* Co2TaS3 [P2_1/m]: r²SCAN+rVV10 cell volume V 209.9 Å³, number of atoms in the cell 12
* L10 VPt: optPBE-vdW cell volume V 28.81 Å³, number of formula units Z 1, volume per atom 14.41 Å³